Simulation summary

We ran DFT-r2SCAN on LiMgRhCl6 (lithium magnesium rhodium chloride) [R3] (element: Li) and found that its energy above rivals once emptied of Li is 47 meV per atom.
When LiCuVF7 [P-1] (element: Li) is calculated with r²SCAN+U, the energy above rivals once emptied of Li is 82 meV per atom.